Computed values

Q: What does DFT (r2SCAN) give for Ti₂AlN MAX phase (0001) (top layer Al, then Ti and, on the other side, top layer Ti, then N)?
A: The mean surface energy is 2.37 J/m² and the mean tensile surface stress averaged over directions is 1.8 N/m.

Task: estimate the DFT (r2SCAN) result for V₃Zn₆Al₂Ga (C2/m) (-2.25% biaxial strain parallel to (001)).
Answer: lowest optical phonon at the zone centre (negative if imaginary) 124.9 cm⁻¹

Task: estimate the DFT (r2SCAN) result for TbB₆ (Pm3̄m).
Answer: states at the Fermi level 0.11 per eV per atom

Q: What does DFT (r2SCAN) give for Sn₃GeTe₄ (P2/c) (-3% [001] uniaxial strain)?
A: The lattice constant a is 7.810 Å, the lattice constant b is 9.019 Å, the lattice constant c is 7.452 Å, the density is 6.310 g/cm³, the mean distance to the nearest neighbour is 2.993 Å and the shortest distance from Sn to its first shell of neighbours is 3.056 Å.

Q: What does DFT (r2SCAN) give for PbCd₃Se₂S₂ (C2) (+4.5% shear, axes [001] and [010])?
A: The lowest optical phonon at the zone centre (negative if imaginary) is 35.76 cm⁻¹.

Q: What does DFT (r2SCAN) give for Ba₂PtIn (Amm2)?
A: The absorption of a small sphere in water (400 to 700 nm) is 24 μm²/μm³ and the absorption of a small sphere in water (700 to 1350 nm) is 8.6 μm²/μm³.

Task: estimate the DFT (r2SCAN) result for the (311) surface of Hf3Ag (Pm-3m).
Answer: work function 3.7 eV

Q: What does DFT (r2SCAN) give for TaCoRuIr (Pmmm)?
A: The colour CIELAB (L*) is 81, the colour CIELAB (a*) is -1, the colour CIELAB (b*) is -1 and the colour CIELAB (C*) is 2.